Calculated properties

| Formula | Theory | Remark | Result |
|---|---|---|---|
| F-43m BN(100) on Pa-3 RuS2(100) | r²SCAN+rVV10 | - | work of separation (WoS) 1.23 J/m^2 |
| ScNbO4 (010)/IrF3 (10-11) junction | r²SCAN+rVV10 | - | work of separation (WoS) 0.95 J/m^2; shortest interfacial contact distance 1.93 angstrom; interfacial dipole energy -1.66 eV |
| R3m MoS2(0001) on P42/mnm GeO2(110) | r²SCAN+rVV10 | - | work of separation (WoS) 0.36 J/m^2; shortest interfacial contact distance 3.03 angstrom; interfacial dipole energy -0.12 eV |
| Mo (110) on top of orthorhombic perovskite-type CaTiO3 (100) | r²SCAN+rVV10 | this method failed a lab check: a work of adhesion's change between two substrates | interfacial cleavage energy 2.03 J/m^2; adhesion work (no more than twice the surface energy of the metal) 2.03 J/m^2; equilibrium contact angle 113 deg |
| Mg (10-10)/NaO (0001) junction | r²SCAN+rVV10 | this method failed a lab check: work of separation | work of separation (WoS) 3.27 J/m^2 |
| Fm-3m CdO(100) on F-43m ScPtSb(100) | r²SCAN+rVV10 | - | work of separation (WoS) 1.43 J/m^2; shortest interfacial contact distance 2.03 angstrom |
| Cu2CdGeTe4 (001)/Ge (100) junction | r²SCAN+rVV10 | - | work of separation (WoS) 0.88 J/m^2; shortest interfacial contact distance 2.36 angstrom; interfacial dipole energy 0.12 eV |
| Ni2In3 (0001)/SiTe2 (0001) junction | r²SCAN+rVV10 | - | work of separation (WoS) 0.95 J/m^2; shortest interfacial contact distance 2.82 angstrom; work function of the film minus that of the substrate -0.70 eV |